With r2SCAN meta-GGA, we obtain for Si2BP in I-42d a volume of 15.2 Å³/atom. Calculations on Ca2NiAs2 in Cmc21 with r2SCAN meta-GGA yield a mean Bader charge (Ca) of 1.40 e, a mean Bader charge (Ni) of 0.01 e and a mean Bader charge (As) of -1.41 e. Calculations on amorphous Al15.7Nb8.2Hf7.5Ta2.7O65.9 with r2SCAN+rVV10 (remark: a learned potential made the glass) yield a density of 5.656 g/cm³, a Young's modulus of 127.613 GPa, a mean coordination of the cations of 5.495, a mean bond length of 1.957 Å and a formation energy of -3.205 eV/atom. With r2SCAN+rVV10, we obtain for Bi2ZnF12 in P-1 a rms displacement along one axis at 0 K (Bi) of 0.034 Å, a rms displacement along one axis at 0 K (Zn) of 0.045 Å and a rms displacement along one axis at 0 K (F) of 0.068 Å. Calculations on MgCdTe2 in P3m1 with r2SCAN shifted to the HSE06 gap + SOC yield a refractive index at long wavelengths of 2.78, an electronic permittivity of 7.72, a refractive index at 589 nm of 3.19, a birefringence at long wavelengths of 0.138, a birefringence at 589 nm of 0.222 and an onset of direct absorption at 1 per μm of 1.73 eV. With r2SCAN+rVV10, we obtain for C7H5BrN2 in P21/c an electrons per atom (filled shells, Br 4p) of 5.0 and a band centre from the valence band top (filled shells, Br 4p) of -2.59 eV. Calculations on VTi2Se4Te2 in C2/m with HSE06 hybrid DFT yield a magnetic moment of 0.16 μB/atom. Calculations on Sr2Au3Ga4Al in P-4m2 with r2SCAN meta-GGA yield a Poisson ratio of 0.34, a density of 8.43 g/cm³, a hydrostatic bulk modulus of 75.3 GPa and a longitudinal sound speed of 3.62 km/s.